## Os2ZrAl [Fm-3m, cubic]
r2SCAN results
net magnetic moment: 0.00 μB per formula unit

## SnSbTe [P-3m1, trigonal]
r²SCAN+rVV10 results
total spin moment: 0.00 μB/formula unit

## Li3Mg2Zr2B2 [P-6m2, hexagonal]
r2SCAN results
net moment: 0.00 μB/formula unit

## Ni3Co7 [C2/m, monoclinic]
r2SCAN results
remark: another spin order may be lower
magnetic moment per formula unit: 14.79 μB

## CoNi3 [P4/mmm]
PBEsol results
net moment: 3.53 μB/formula unit

## GaTiTaO6 [P42nm, tetragonal]
HSE06 results
magnetic moment per formula unit: 0.00 μB

## La3AgN [Cmcm, orthorhombic]
r2SCAN results
total spin moment: 0.00 μB per formula unit

## beta-NaFeO2-type zinc germanium nitride
r2SCAN results
magnetic moment per formula unit: 0.00 μB

## NiFe [Pmmm]
PBEsol results
remark: another spin order may be lower
magnetic moment: 3.16 μB/formula unit

## Rb2MoOBr5 [I4mm, tetragonal]
LDA results
remark: other calculations of this phase find no net moment
total spin moment per formula unit: 1.00 μB

## Pd2CuSn [Pmmn]
r2SCAN results
magnetic moment: 0.00 μB/formula unit

## BaRh2Pb [R-3m, rhombohedral]
r2SCAN results
net moment per formula unit: 0.00 μB

## Mn2Co2N [P4/mmm, tetragonal]
WC results
magnetic moment: 5.83 μB per formula unit

## Sc2NiCu3 [R-3m, rhombohedral]
r2SCAN results
M_tot per f.u.: 0.00 μ_B

## LaAuAs2 [Amm2, orthorhombic]
r2SCAN results
net magnetic moment: 0.00 μB per formula unit

## Ag2MgSnS4 [P-42m]
r2SCAN results
net magnetic moment: 0.00 μB/formula unit